DFT results

monoclinic Ba3Ag4In2 (C2/m) / DFT (r2SCAN) / mean Bader charge (Ba): 1.22 e / mean Bader charge (Ag): -0.76 e / mean Bader charge (In): -0.31 e
rock-salt CaSe (Fm-3m), interstitial Se / DD-RSH-CAM / transition level above valence band (+2/+1): 0.21 eV / transition level below conduction band (+2/+1): 3.40 eV / transition level above valence band (+1/0): 0.59 eV / transition level below conduction band (+1/0): 3.02 eV
TaP(001) (I41md) grown on Ru(0001) (P63/mmc) / r2SCAN+rVV10 / shortest distance across: 2.59 Å
orthorhombic germanium diselenide (GeSe2) (Fdd2), bromine-on-selenium substitution, site 16b at 0.09 0.23 0.09 / r2SCAN+rVV10 with HSE06 band edges / zero phonon line (hole capture at charge 0): 1.31 eV / relaxation energy (hole capture at charge 0): 0.77 eV / mean phonon energy (hole capture at charge 0): 12 meV / lower bound on the Huang Rhys factor (hole capture at charge 0): 66.0 / classical barrier to nonradiative capture (hole capture at charge 0): 0.09 eV / emission peak if radiative (hole capture at charge 0): 0.53 eV
Lu5BiS4 (Immm) / DFT-PBEsol / elastic Debye temperature: 255.5 K
tetragonal Mn2Ga5 (P4/mbm) / r2SCAN+DMFT at 600 K with a fixed double counting / magnetic ions' share of the states at the poorer edge of the gap by DMFT, taken as 0 if there is no gap or a wide band sets it: 0.00 % / mean lasting moment of the Mn atoms by DMFT: 2.19 μB
hexagonal TmOs2 (P63/mmc) / DFT (r2SCAN) (remark: metallic, and in good metals electrons carry most of the heat) / electronic thermal conductivity by Wiedemann Franz at 300 K: 9.1 W/(m K) / bulk over shear modulus: 4.53 / longitudinal sound speed: 4.18 km/s / transverse sound speed: 1.72 km/s / mean sound speed: 1.95 km/s / Debye temperature: 224 K / minimum lattice thermal conductivity: 0.63 W/(m K)
tetragonal Cs3NiO2 (P42/mnm) / hybrid DFT (HSE06) / calculated band gap: 2.4 eV
monoclinic ordered Si0.5Ge0.5(010) slab (Cm), 3.9 Å film, hydrogen-capped / DFT (r2SCAN) / distance between the film's outermost nuclei other than H: 1.931 Å / shortest distance between two atoms other than H: 2.338 Å
SrO-terminated SrTiO3(001) covered by Au(111) / r2SCAN+rVV10 (remark: this method failed a lab check: a work of adhesion's change between two substrates) / work of separation: 0.770 J/m² / work of adhesion (at most twice the metal's surface energy): 0.772 J/m² / contact angle: 112 degrees
triclinic ThU8O18 (P-1) / r2SCAN+U / energy above hull: 11 meV/atom / density: 10.77 g/cm³
SrRhCu2 (R3m) / DFT (r2SCAN) / resistivity times mean free path along worst axis: 40.2 ×10⁻¹⁶ Ω m²
CaVO(AsO4) (P21) / DFT (r2SCAN) / magnetisation: 0.24 T
tetragonal CdBeS2 (I-42d) / hybrid DFT (HSE06) / calculated least direct gap: 3.53 eV / calculated band gap with spin-orbit coupling: 3.52 eV
orthorhombic YIrGe (Pnma) / DFT (r2SCAN) / permittivity at 633 nm (ε1): 7.1 / permittivity at 633 nm (ε2): 13
tetragonal Ca3BN3 (P4/mmm) / hybrid DFT (HSE06) / electronic permittivity: 4.53 / refractive index: 2.13 / birefringence: 0.317 / reflectance below the gap: 0.130 / electronic polarisability: 13.2 Å³ per formula unit
Zr5Si3(10-10) (P63/mcm) grown on TiAl(110) (P4/mmm) / r2SCAN+rVV10 / work of separation: 3.28 J/m² / shortest distance across: 2.67 Å / contact potential: -0.36 eV
monoclinic BaAs2S4 (P21/c) / r2SCAN+rVV10 / volume: 25 Å³ per atom
orthorhombic GaSnO(BO3) (Pnma) / hybrid DFT (HSE06) / electronic permittivity: 3.98 / refractive index: 2.00 / birefringence: 0.136 / reflectance below the gap: 0.110 / electronic polarisability: 10.1 Å³ per formula unit
orthorhombic In2AlBAs4 (Amm2), on the lattice of In2AlBP4 / DFT (r2SCAN) (remark: doubtful: the result may have an error that comes from the set-up or the analysis) / mean distance from the As site to its first shell of neighbours: 2.268 Å
tetragonal Co5AlCu (I4mm), -0.8% biaxial strain in the (001) plane / DFT (r2SCAN) / net magnetic moment: 1.2 μB per atom
C7H5BrN2 (P21/c) / r2SCAN+rVV10 / distance to the next valence band: 0.00 eV
rhombohedral bismuth (R-3m) / r2SCAN + SOC (remark: The undoped crystal's own electrons and holes change the coefficient by 10 μV/K or more up to 10¹⁹ per cm³ at 300 K, up to 10²⁰ at 600 K and up to 10²⁰ at 900 K, and the second set's often at heavier doping and lower temperature too. Those values, of which some even have their sign reversed, hang on the overlap, and on giving electrons and holes the same relaxation time. r2SCAN can close a real gap. HSE06 gives these bands no gap) / undoped conductivity over relaxation time (a, 300 K): 5.1 ×10¹⁸ per Ω m s / undoped conductivity over relaxation time (a, 600 K): 12 ×10¹⁸ per Ω m s / undoped conductivity over relaxation time (a, 900 K): 23 ×10¹⁸ per Ω m s / undoped conductivity over relaxation time (c, 300 K): 3.8 ×10¹⁸ per Ω m s / undoped conductivity over relaxation time (c, 600 K): 8.4 ×10¹⁸ per Ω m s / undoped conductivity over relaxation time (c, 900 K): 15 ×10¹⁸ per Ω m s
monoclinic Cs2PmTbO4 (P2/m) / DFT (r2SCAN) / mean electron effective mass: 0.52 electron masses